{"compound": "tetragonal AlGaCu₂Te₄", "space_group": "I-4, no. 82", "method": "strained cells' stresses (r2SCAN+rVV10)", "longitudinal elastic constant supplied to AMSET [GPa]": 95}
{"compound": "anorpiment (arsenic trisulfide)", "space_group": "P-1, no. 2", "method": "strained cells' stresses (r2SCAN+rVV10)", "longitudinal elastic constant supplied to AMSET [GPa]": 28}